DFT results

Within MS2, the Heᵢ defect in Pd₆SiAs (space group Pmc2₁, no. 26) (remark: in a cell of 16 atoms) is found to have a binding energy of one added He atom of -2.49 eV and a volume that one added He atom takes up of 8.4 Å³.
The Heᵢ defect in Zr₆NaC₂ (space group P-3m1, no. 164) was studied in r²SCAN, where its binding energy of one added He atom equals -0.89 eV, its volume that one added He atom takes up equals 8.8 Å³ and its change of the cell's net moment with one He atom added equals -0.49 μB.